crystal; symmetry; method; volume of the unit cell (12 atoms) [Å³]
SrIn3Sn2; Cmmm, No. 65; r²SCAN; 337.1